DFT results

## Ga2SbP in I-42d
DFT (r2SCAN) results
remark: no self-trapped carrier was found
hole self-trapping energy: 0.00 eV

## BeGe2B2O8 in I41/acd
DFT (r2SCAN) results
hole self-trapping energy: 0.58 eV
depth of the self-trapped hole's level: 1.78 eV